DFT results

BaGaSb₃ (barium gallium antimonide) (Cc)
functional: r²SCAN+rVV10
elastic constant (C46): -2.8 GPa

junction between β-Al₀.₂₅In₀.₂₅Ga₁.₅O₃ and β-Ga₂O₃ grown on β-Al₀.₂₅Ga₁.₇₅O₃(010)
functional: a dielectric-dependent hybrid + spin-orbit coupling
electron barrier from the first layer into the second: 0.009 eV
calculated first layer's gap: 5.039 eV
calculated second layer's gap: 5.107 eV

ScHf3 (P63/mmc)
functional: r²SCAN
plasma frequency: 3.16 eV
rms Fermi velocity: 3.69 ×10⁵ m/s
resistivity times mean free path: 19.3 ×10⁻¹⁶ Ω m²
lowest plasma frequency: 3.08 eV
highest plasma frequency: 3.31 eV
resistivity times mean free path along best axis: 16.5 ×10⁻¹⁶ Ω m²

Sr-Al compound Sr₄Al₅ (P6₃/mmc)
functional: r²SCAN
permittivity at 633 nm (ε1): -0.35
permittivity at 633 nm (ε2): 21